First-principles data

Sr3Ag (space group Cmcm) by r2SCAN meta-GGA → main component Vzz of the EFG tensor at Ag -4.47 ×10²¹ V/m², Ag-site field-gradient asymmetry parameter 0.92
TiNb3V (space group P2_1/m) by r2SCAN meta-GGA → main component Vzz of the EFG tensor at Ti 0.33 ×10²¹ V/m², Ti-site field-gradient asymmetry parameter 0.98, absolute value of the nuclear quadrupole coupling constant of titanium 1.98 MHz, highest ν_NQR(Ti) 0.380 MHz, main component Vzz of the EFG tensor at V 0.59 ×10²¹ V/m², V-site field-gradient asymmetry parameter 0.98
BaSr2Al2 (space group Cmc2_1) by r2SCAN+rVV10 → main component Vzz of the EFG tensor at Ba -6.93 ×10²¹ V/m², Ba-site field-gradient asymmetry parameter 0.11, absolute value of the nuclear quadrupole coupling constant of barium 39.5 MHz, highest ν_NQR(Ba) 19.8 MHz
Ba4Pd2Bi5 (space group P2/m) by r2SCAN+rVV10 → main component Vzz of the EFG tensor at Pd 8.38 ×10²¹ V/m², Pd-site field-gradient asymmetry parameter 0.66, absolute value of the nuclear quadrupole coupling constant of palladium 134 MHz, highest ν_NQR(Pd) 37.5 MHz
Mg4ZnIn3 (space group P4/mmm) by r2SCAN meta-GGA → main component Vzz of the EFG tensor at Zn -0.33 ×10²¹ V/m², Zn-site field-gradient asymmetry parameter 0.00, absolute value of the nuclear quadrupole coupling constant of zinc 0.972 MHz, highest ν_NQR(Zn) 0.292 MHz
Co2NiGa (space group Cmcm) by r2SCAN meta-GGA → main component Vzz of the EFG tensor at Co -3.03 ×10²¹ V/m², Co-site field-gradient asymmetry parameter 0.21, absolute value of the nuclear quadrupole coupling constant of cobalt 30.8 MHz, highest ν_NQR(Co) 6.57 MHz, main component Vzz of the EFG tensor at Ni -1.71 ×10²¹ V/m², Ni-site field-gradient asymmetry parameter 0.34
garnet-type Na1.5Li1.5CrF6 by r2SCAN+U → main component Vzz of the EFG tensor at Na -0.35 ×10²¹ V/m², Na-site field-gradient asymmetry parameter 0.90, absolute value of the nuclear quadrupole coupling constant of sodium 0.874 MHz, highest ν_NQR(Na) 0.492 MHz, main component Vzz of the EFG tensor at Li -0.02 ×10²¹ V/m², Li-site field-gradient asymmetry parameter 0.00
ordered Sr0.5Ca0.5ZnF4 (space group I-4) by r2SCAN meta-GGA → main component Vzz of the EFG tensor at Sr -2.06 ×10²¹ V/m², Sr-site field-gradient asymmetry parameter 0.00, absolute value of the nuclear quadrupole coupling constant of strontium 15.2 MHz, highest ν_NQR(Sr) 2.53 MHz, main component Vzz of the EFG tensor at Ca -0.44 ×10²¹ V/m², Ca-site field-gradient asymmetry parameter 0.00
ordered VMnFeGe0.5Si0.5 (space group P-4m2) by r2SCAN meta-GGA → main component Vzz of the EFG tensor at Ge 0.12 ×10²¹ V/m², Ge-site field-gradient asymmetry parameter 0.00, absolute value of the nuclear quadrupole coupling constant of germanium 0.560 MHz, highest ν_NQR(Ge) 0.093 MHz, main component Vzz of the EFG tensor at Si -0.02 ×10²¹ V/m²
LaFeC (space group C2/m) by r2SCAN meta-GGA → main component Vzz of the EFG tensor at C -1.73 ×10²¹ V/m², C-site field-gradient asymmetry parameter 0.34
Ti2Ru5SiB2 (space group P4/mbm) by r2SCAN meta-GGA → main component Vzz of the EFG tensor at B 0.09 ×10²¹ V/m², B-site field-gradient asymmetry parameter 0.33, absolute value of the nuclear quadrupole coupling constant of boron 0.093 MHz, highest ν_NQR(B) 0.047 MHz
Na6PbI8 (space group Fm-3m) by r2SCAN+rVV10 → main component Vzz of the EFG tensor at Na 0.031 ×10²¹ V/m², Na-site field-gradient asymmetry parameter 0.68, absolute value of the nuclear quadrupole coupling constant of sodium 0.079 MHz, highest ν_NQR(Na) 0.042 MHz, main component Vzz of the EFG tensor at Pb 0.00 ×10²¹ V/m²
Yb2AmNbO6 (space group Pc) by r2SCAN meta-GGA → main component Vzz of the EFG tensor at Nb -3.10 ×10²¹ V/m², Nb-site field-gradient asymmetry parameter 0.36, absolute value of the nuclear quadrupole coupling constant of niobium 24.0 MHz, highest ν_NQR(Nb) 3.96 MHz
Cu8GaGe2 (space group Immm) by r2SCAN meta-GGA → main component Vzz of the EFG tensor at Ga -5.06 ×10²¹ V/m², Ga-site field-gradient asymmetry parameter 0.48, absolute value of the nuclear quadrupole coupling constant of gallium 20.9 MHz, highest ν_NQR(Ga) 10.9 MHz, main component Vzz of the EFG tensor at Ge 5.07 ×10²¹ V/m², Ge-site field-gradient asymmetry parameter 0.51
NaSn3SbTe5 (space group R3m) by r2SCAN+rVV10 → main component Vzz of the EFG tensor at Na -0.094 ×10²¹ V/m², Na-site field-gradient asymmetry parameter 0.00, absolute value of the nuclear quadrupole coupling constant of sodium 0.235 MHz, highest ν_NQR(Na) 0.118 MHz
Fr2Au2Tl (space group C2/c) by r2SCAN meta-GGA → main component Vzz of the EFG tensor at Fr -19.5 ×10²¹ V/m², Fr-site field-gradient asymmetry parameter 0.91, main component Vzz of the EFG tensor at Tl 7.38 ×10²¹ V/m²
NpO2(IO3)2 (space group P21/c) by r2SCAN+rVV10 → main component Vzz of the EFG tensor at I -57.8 ×10²¹ V/m², I-site field-gradient asymmetry parameter 0.33, absolute value of the nuclear quadrupole coupling constant of iodine 961 MHz, highest ν_NQR(I) 282 MHz
LaY2Ni4In2 (space group C2/m) by r2SCAN meta-GGA → main component Vzz of the EFG tensor at La -3.12 ×10²¹ V/m², La-site field-gradient asymmetry parameter 0.49, absolute value of the nuclear quadrupole coupling constant of lanthanum 15.5 MHz, highest ν_NQR(La) 3.25 MHz, main component Vzz of the EFG tensor at Y 3.54 ×10²¹ V/m², Y-site field-gradient asymmetry parameter 0.41
Cu2AsCl6 (space group C2/c) by r2SCAN+U+rVV10 → main component Vzz of the EFG tensor at Cu -4.95 ×10²¹ V/m², Cu-site field-gradient asymmetry parameter 0.23, absolute value of the nuclear quadrupole coupling constant of copper 26.3 MHz, highest ν_NQR(Cu) 13.3 MHz, main component Vzz of the EFG tensor at As -11.9 ×10²¹ V/m², As-site field-gradient asymmetry parameter 0.61
ScHfB4 (space group Immm) by r2SCAN meta-GGA → main component Vzz of the EFG tensor at Sc 1.60 ×10²¹ V/m², Sc-site field-gradient asymmetry parameter 0.12, absolute value of the nuclear quadrupole coupling constant of scandium 8.53 MHz, highest ν_NQR(Sc) 1.83 MHz, main component Vzz of the EFG tensor at Hf 8.66 ×10²¹ V/m², Hf-site field-gradient asymmetry parameter 0.27
ZrCu5 (space group P6/mmm) by r2SCAN meta-GGA → main component Vzz of the EFG tensor at Zr 5.97 ×10²¹ V/m², Zr-site field-gradient asymmetry parameter 0.00, absolute value of the nuclear quadrupole coupling constant of zirconium 25.4 MHz, highest ν_NQR(Zr) 7.62 MHz
TlCo2Br6 (space group C2/c) by r2SCAN+U+rVV10 → main component Vzz of the EFG tensor at Tl -7.25 ×10²¹ V/m², Tl-site field-gradient asymmetry parameter 0.08, main component Vzz of the EFG tensor at Co 0.55 ×10²¹ V/m², Co-site field-gradient asymmetry parameter 0.58, absolute value of the nuclear quadrupole coupling constant of cobalt 5.55 MHz, highest ν_NQR(Co) 1.15 MHz
Bi2SF4 (space group P4_2/mnm) by r2SCAN meta-GGA → main component Vzz of the EFG tensor at Bi -31.4 ×10²¹ V/m², Bi-site field-gradient asymmetry parameter 0.75, absolute value of the nuclear quadrupole coupling constant of bismuth 321 MHz, highest ν_NQR(Bi) 51.0 MHz, main component Vzz of the EFG tensor at S -1.54 ×10²¹ V/m², S-site field-gradient asymmetry parameter 0.10
C10H8Br2CuN2 (space group C2/c) by r2SCAN+rVV10 → main component Vzz of the EFG tensor at N -5.57 ×10²¹ V/m², N-site field-gradient asymmetry parameter 0.04, absolute value of the nuclear quadrupole coupling constant of nitrogen 2.75 MHz, highest ν_NQR(N) 2.09 MHz, main component Vzz of the EFG tensor at Cu -9.22 ×10²¹ V/m², Cu-site field-gradient asymmetry parameter 0.01